Calculated properties

compound; space group; system; method; remark; result
S5 Se1 Sr6; No. 12; substitutional La on the Sr site (La_Sr), site 4i at 0.25 0 0.75, in the growth that favours it most; r²SCAN+rVV10 with HSE06 band edges; -; formation energy for EF in the middle of the band gap -0.94 eV
Ir2 Sn3; No. 15; -; r2SCAN; -; "unscreened plasma frequency 2.65 eV; root-mean-square Fermi velocity 4.12 ×10⁵ m/s; electrical resistivity times electron MFP 32.3 ×10⁻¹⁶ Ω m²; lowest free-carrier plasma energy 2.42 eV; maximum plasma energy ħω_p 2.94 eV; resistivity–mean free path product along the best axis 27.0 ×10⁻¹⁶ Ω m²"
Cr2 Na2 Se6 Sn1; No. 12; -; r2SCAN; -; band center ε_4p − E_VBM of occupied Se states -2.27 eV
Ba2 Ge1 Te4; No. 40; -; r²SCAN+rVV10 and r²SCAN; signs depend on the cell's orientation; "e15 -0.51 C/m²; e24 0.21 C/m²; e31 -0.47 C/m²; e32 0.06 C/m²; e33 0.27 C/m²"
zinc-blende GaAs; F-43m; S on As's site next to Sn on Ga's site; r2SCAN; -; (0/2+) charge transition level above the VBM 0.65 eV
K1 Nd2 Te4 Tl1; No. 10; temperature: 300; Boltzmann equation in PET-OMat, on a structure that the potential relaxed and DFT didn't; -; "ratio of coherences' conductivity κC to total lattice thermal conductivity at room temperature (Boltzmann equation, machine-learned force field) 15.52 %; τ_4ph⁻¹/τ_tot⁻¹ for heat-carrying phonons at room temperature (machine-learned potential, Boltzmann equation) 17.7 %; Λ50 at room temperature (phonon BTE, MLIP) 5.7 nm; aa component of the lattice thermal conductivity tensor at room temperature (phonon Boltzmann equation, ML interatomic potential) 0.90 W m-1 K-1; κ_lat along the b axis at room temperature from the phonon Boltzmann equation with a machine-learned potential 0.88 W m-1 K-1; c-axis phonon thermal conductivity κph at room temperature (Boltzmann transport equation, MLFF) 0.60 W m-1 K-1"
Ba3 O9 Ti4; No. 5; -; r²SCAN+U; -; volume 13.5 Å³/atom
Cs3CuHg2F9; C2/m; -; r²SCAN+U; -; "E_above_hull 13 meV/atom; D_calc 6.46 g/cc; ΔHf (incl. SOC) -2.259 eV per atom"
AgCu2SbS4; I-42m; -; r2SCAN; -; "Bader volume averaged over Ag sites 21.3 Å³; Bader volume averaged over Cu sites 13.9 Å³; Bader volume averaged over Sb sites 20.2 Å³; Bader volume averaged over S sites 24.3 Å³"
C20H28CuN10O8; No. 2; -; r²SCAN+rVV10; -; "E(VB) − E(VB−1) in the spin channel of the valence-band maximum 0.35 eV; depth of the opposite-spin valence-band top below the VBM 0.29 eV"
F3 O2 V2; No. 2; -; r²SCAN + SOC; -; total spin magnetisation (μ₀M_spin) 0.46 T
Na2BeSe2; Ibam; -; r2SCAN; -; "electron DOS effective mass 0.25 m_0; conduction band effective density of states Nc at room temperature 3.2e+18 cm^-3; energy separation between the two lowest conduction bands 0.41 eV; effective mass (holes) 2.3 m_0; hole density-of-states effective mass 5.1 m_0; VB effective density of states at room temperature 2.9e+20 cm^-3"